Simulation summary

Formula & Symmetry & Method & Unit cell volume [Å³] & Number of atoms in the cell \\
\hline
V2MoW & Pmmm & GGA-PBEsol & 56.90 & 4 \\